Calculated properties

When antiperovskite Y3SnC is calculated with PET-OMAD-S (machine-learned potential), the lowest q = 0 optical phonon frequency ν_opt (minus sign if imaginary) is 109.9 cm^-1, the directionally averaged linear coefficient of thermal expansion (CTE) at 300 K is 8.678 ppm/K, the Gruneisen gamma at 300 K is 1.326, the Cp (300 K) is 114.50 J/(mol K) and the entropy at 298.15 K is 163.15 J/(mol K). When HfMoZr4N6 (space group Pm) is calculated with PBEsol+DMFT, the electronic specific-heat coefficient γ is 9.60 mJ/(mol K²).